DFT results

When Ge2TeS (space group Cm, no. 8) is calculated with PBE, the total spin moment per formula unit is 0.00 μB.
When Li4WO5 (space group P-1, no. 2) is calculated with r2SCAN+U, the total spin moment per formula unit is 0.00 μB.